Calculated properties

With HSEsol, we obtain for AuAg₄In₃ (P6̄m2) a cell volume V (8 atoms) of 158.1 Å³. With r²SCAN, we obtain for Sc₂Se₃ (scandium sesquiselenide) (Fddd) a cell volume V of 1946 Å³, a number of formula units Z of 16 and a volume per atom of 24.33 Å³.